DFT results

crystal & space group & system & functional & remark & highest phonon wavenumber at q = 0 (without LO–TO splitting) [cm^-1] \\
\hline
CuGeF6 & P-1 & - & r²SCAN & without LO-TO splitting & 658 \\
CdHgZn2Se4 & P-42m & - & PET-OMAD-S (machine-learned potential) & without LO-TO splitting & 203 \\
GeSn4C & Cm & at 3 GPa & GGA-PBEsol & without LO-TO splitting & 619 \\
InAl2GaBAs5 & Cm & +2% biaxial strain in the (001) plane & HSE & without LO-TO splitting & 596 \\
MgCdCu2O4 & Cmmm & - & PET-OMat-S (machine-learned potential) & without LO-TO splitting & 534 \\
Cu6WSiS8 & P63mc & - & r²SCAN & without LO-TO splitting & 512 \\
MoIr7 & P-6m2 & - & GGA-PBEsol & without LO-TO splitting & 214 \\
Ti$_2$N & #164 & +2.4% shear strain between [11-20] and [1-100] & r²SCAN & without LO-TO splitting & 593 \\
HfFeRuSi & #216 & - & r²SCAN & without LO-TO splitting & 272 \\
PrRhSi & #129 & - & PET-OMat-S (machine-learned potential) & without LO-TO splitting & 321 \\
YPd$_2$Tl$_3$ & #191 & - & PET-OMAD-S (machine-learned potential) & without LO-TO splitting & 188 \\
K3HoSi2O7 & P63/mcm & - & r²SCAN & without LO-TO splitting & 1061 \\